GGA-PBEsol gives CrInSrO₄ [I4mm] (remark: not the ground state) a total spin moment of 2.88 μB per formula unit.
BEEF-vdW predicts that NiCu₂Ru₅ [R3̄m] (remark: another spin order may be lower) has a total magnetic moment of 1.48 μB per formula unit.
HSE06+D3 predicts that CdLiCl₃ [R3̄m] has a magnetic moment of 0.00 μB per formula unit.
r2SCAN+rVV10 predicts that ScBr₂F [Immm] has a total spin moment of 0.00 μB per formula unit.
rVV10 gives CoPu₂ [P6̄2m] (remark: another spin order may be lower) a net magnetisation per formula unit of 10.39 Bohr magnetons.
r²SCAN predicts that LiFeBa₂ [R3m] (remark: not the ground state) has a total magnetic moment per formula unit of 2.7 μB.
r²SCAN gives Sr2IrSiSe6 [P21] a magnetic moment per formula unit of 0.00 μB.
r2SCAN+U predicts that Zn₅Li₂Si₅O₁₆ [P1] has a magnetic moment of 0.00 μB/formula unit.
optB88-vdW gives GaSbSeS₂ [Cmc2₁] a net moment of 0.00 μB/formula unit.
r2SCAN+U predicts that GaCu₅Li₂Cs₄F₂₄ [P2/m] (remark: the magnetic order is undecided) has a net magnetisation per formula unit of 2.00 Bohr magnetons.
GGA-PBEsol predicts that OsW₂N [P6̄m2] has a net magnetic moment of 0.00 μB per formula unit.
r²SCAN gives Nb₄Fe₂O₁₃ [C2/m] a net moment per formula unit of 0.00 μB.